Calculated properties

Calculations on CoCr$_2$Ni$_6$ (Fmmm) with r²SCAN yield a distance to the convex hull of 74 meV/atom, a cohesive energy of 4.33 eV atom⁻¹, an electronic DOS g(E$_F$) of 1.02 per eV per atom, a γ$_{bare}$ of 21.60 mJ/(mol K²) and a crystal density of 8.64 g/cc.
With r²SCAN, we obtain for Mg$_2$Sr (Fd$\bar{3}$m) a distance to the convex hull of 0.0 meV/atom, a cohesive energy of 1.85 eV atom⁻¹, an electronic DOS g(E$_F$) of 0.79 per eV per atom, a γ$_{bare}$ of 5.58 mJ/(mol K²) and a crystal density of 2.40 g/cc.
With r²SCAN, we obtain for La3Ag3Au (Imm2) a distance to the convex hull of 48 meV/atom, a cohesive energy of 3.82 eV atom⁻¹, an electronic DOS g(E$_F$) of 0.81 per eV per atom, a γ$_{bare}$ of 13.37 mJ/(mol K²), a crystal density of 8.23 g/cc and an E$_{form}$ (SOC) of -0.423 eV atom⁻¹.
With r2SCAN+rVV10, we obtain for MgSe$_4$Sn$_3$ (R$\bar{3}$m) a distance to the convex hull of 73 meV/atom, a cohesive energy of 3.53 eV atom⁻¹, an electronic DOS g(E$_F$) of 0.014 per eV per atom, a γ$_{bare}$ of 0.24 mJ/(mol K²), a crystal density of 5.69 g/cc and an E$_{form}$ (SOC) of -0.645 eV atom⁻¹.
Calculations on CoCuP (F$\bar{4}$3m) (on the lattice of CoCuAs) with PBEsol+DMFT yield an electronic heat capacity coefficient of 11.694 mJ/(mol K²).
Calculations on Rh$_2$SbTi (I4/mmm) with r²SCAN yield a distance to the convex hull of 122 meV/atom, a cohesive energy of 5.22 eV atom⁻¹, an electronic DOS g(E$_F$) of 0.50 per eV per atom, a γ$_{bare}$ of 4.72 mJ/(mol K²), a crystal density of 10.01 g/cc and an E$_{form}$ (SOC) of -0.685 eV atom⁻¹.
Calculations on GaPt$_3$Si$_2$ (P2$_1$/m) with r²SCAN yield a distance to the convex hull of 106 meV/atom, a cohesive energy of 5.51 eV atom⁻¹, an electronic DOS g(E$_F$) of 0.22 per eV per atom, a γ$_{bare}$ of 3.12 mJ/(mol K²), a crystal density of 12.84 g/cc and an E$_{form}$ (SOC) of -0.608 eV atom⁻¹.
With r2SCAN+rVV10, we obtain for melt-quenched amorphous TiO$_2$-HfO$_2$-WO$_3$-Ta$_2$O$_5$ (32.5 mol% HfO$_2$, 15.7 mol% WO$_3$ and 4.7 mol% Ta$_2$O$_5$, balance TiO$_2$) (remark: a learned potential made the glass) a vibrational entropy S$_{vib}$ at 300 K of 2.33 k_B per atom and a ZPVE of 72.4 meV/atom.
With r²SCAN, we obtain for AlHO$_4$Sr$_3$ (I4/mcm) an isochoric molar heat capacity at 50 K of 36.9 J/(mol K), an isochoric molar heat capacity at 100 K of 88.2 J/(mol K), an isochoric molar heat capacity at 200 K of 140.4 J/(mol K), an isochoric molar heat capacity at 298 K of 169.2 J/(mol K), an isochoric molar heat capacity at 600 K of 205.2 J/(mol K) and an isochoric molar heat capacity at 1000 K of 216.9 J/(mol K).
With PBEsol+DMFT, we obtain for NbPSc(001) surface (Pnma) (12.3 Å film) an electronic heat capacity coefficient of 3.783 mJ/(mol K²).
With r²SCAN, we obtain for Cs$_2$Li$_2$O$_4$Ti (P$\bar{1}$) an isochoric molar heat capacity at 50 K of 52.2 J/(mol K), an isochoric molar heat capacity at 100 K of 93.6 J/(mol K), an isochoric molar heat capacity at 200 K of 149.4 J/(mol K), an isochoric molar heat capacity at 298 K of 179.1 J/(mol K), an isochoric molar heat capacity at 600 K of 209.7 J/(mol K) and an isochoric molar heat capacity at 1000 K of 218.7 J/(mol K).
Calculations on Ba$_6$InMg (I4/mmm) with r²SCAN yield a distance to the convex hull of 15 meV/atom, a cohesive energy of 2.22 eV atom⁻¹, an electronic DOS g(E$_F$) of 0.50 per eV per atom, a γ$_{bare}$ of 9.36 mJ/(mol K²) and a crystal density of 3.71 g/cc.
Calculations on SrZnSbO (P3m1) with r2SCAN+rVV10 yield a distance to the convex hull of 107 meV/atom, a cohesive energy of 3.78 eV atom⁻¹, an electronic DOS g(E$_F$) of 0.30 per eV per atom, a γ$_{bare}$ of 2.84 mJ/(mol K²), a crystal density of 5.25 g/cc and an E$_{form}$ (SOC) of -1.459 eV atom⁻¹.
With r²SCAN, we obtain for B11 TiAu (P4/nmm) a distance to the convex hull of 6 meV/atom, a cohesive energy of 4.52 eV atom⁻¹, an electronic DOS g(E$_F$) of 0.51 per eV per atom, a γ$_{bare}$ of 2.38 mJ/(mol K²), a crystal density of 12.08 g/cc and an E$_{form}$ (SOC) of -0.499 eV atom⁻¹.
Calculations on Rh$_5$RuV$_6$ (P2/m) with r²SCAN yield a distance to the convex hull of 25 meV/atom, a cohesive energy of 5.53 eV atom⁻¹, an electronic DOS g(E$_F$) of 0.65 per eV per atom, a γ$_{bare}$ of 18.4 mJ/(mol K²) and a crystal density of 9.46 g/cc.
Calculations on Nb2Co3Pt4 (C2/m) with r²SCAN yield a distance to the convex hull of 69 meV/atom, a cohesive energy of 5.97 eV atom⁻¹, an electronic DOS g(E$_F$) of 0.45 per eV per atom, a γ$_{bare}$ of 9.54 mJ/(mol K²), a crystal density of 14.63 g/cc and an E$_{form}$ (SOC) of -0.438 eV atom⁻¹.
With r2SCAN+rVV10, we obtain for ordered AuSe$_{0.5}$S$_{0.5}$ (Cm) a S$_{vib}$ at 50 K of 16.0 J/(mol K), a S$_{vib}$ at 100 K of 33.8 J/(mol K), a S$_{vib}$ at 200 K of 60.2 J/(mol K), a S$_{vib}$ at 298 K of 78.2 J/(mol K), a S$_{vib}$ at 600 K of 111.6 J/(mol K) and a S$_{vib}$ at 1000 K of 136.8 J/(mol K).
With r²SCAN, we obtain for C$_2$IrLa (Amm2) a distance to the convex hull of 46 meV/atom, a cohesive energy of 6.96 eV atom⁻¹, an electronic DOS g(E$_F$) of 0.17 per eV per atom, a γ$_{bare}$ of 1.56 mJ/(mol K²), a crystal density of 9.70 g/cc and an E$_{form}$ (SOC) of -0.379 eV atom⁻¹.
With r2SCAN+U, we obtain for F$_6$MnNaRb$_2$ (I4/mmm) an isochoric molar heat capacity at 50 K of 63 J/(mol K), an isochoric molar heat capacity at 100 K of 133 J/(mol K), an isochoric molar heat capacity at 200 K of 198 J/(mol K), an isochoric molar heat capacity at 298 K of 222 J/(mol K), an isochoric molar heat capacity at 600 K of 242 J/(mol K) and an isochoric molar heat capacity at 1000 K of 247 J/(mol K).
Calculations on Al$_2$Mo$_5$ (R$\bar{3}$m) (on the lattice of Fe5Al2) with PBEsol+DMFT yield an electronic heat capacity coefficient of 7.595 mJ/(mol K²).
With r2SCAN, harmonic, we obtain for La$_3$Ni$_2$Si$_3$ (Cmcm) an entropy of lattice vibrations at 298 K at the r2SCAN level of 279.2 J/(mol K), a maximum Γ-point phonon frequency ω$_{max}$ (r²SCAN, no non-analytic term correction) of 394 1/cm, a r²SCAN minimum phonon frequency (negative if imaginary, otherwise set to 0) of 0 1/cm, a lowest zone-center optical phonon frequency from r2SCAN (imaginary modes shown as negative) of 46 1/cm, a ⟨ω$_{ph}$⟩ (r2SCAN) of 165 1/cm and a ZPVE (r²SCAN) of 30.7 meV/atom.
Calculations on BK$_3$S$_3$ (P2$_1$/c) with r2SCAN, harmonic, at constant volume yield a harmonic vibrational heat capacity at 298 K calculated with r2SCAN of 152.6 J/(mol K).
With PBEsol+DMFT, we obtain for Cr$_2$W (Fmmm) an electronic heat capacity coefficient of 5.310 mJ/(mol K²).
With r²SCAN, we obtain for Cr$_6$Ge$_6$Ho (Amm2) a S$_{vib}$ at 50 K of 31 J/(mol K), a S$_{vib}$ at 100 K of 125 J/(mol K), a S$_{vib}$ at 200 K of 294 J/(mol K), a S$_{vib}$ at 298 K of 411 J/(mol K), a S$_{vib}$ at 600 K of 629 J/(mol K) and a S$_{vib}$ at 1000 K of 793 J/(mol K).